Computed values

compound	space group	system	theory	result
tetragonal rutile SnO2	-	point defect Ti_Sn	r²SCAN with HSE06 band edges	emission linewidth at 300 K for electron capture by the +1 charge state 0.62 eV
Lu2Si2O7	C2/m	point defect As_Si	r²SCAN with HSE06 band edges	300 K emission peak width (FWHM) for capture of a VBM hole by the -1 charge state 0.76 eV